Simulation summary

Task: estimate the VASP (PBE-D3) result for CAN-SiO2 (346 K, 8 bar) (10% CF4/N2 mixture, pressure swing down to 0.02 bar).
Answer: deliverable capacity 0.235 mmol/g and fraction desorbed 85.0 %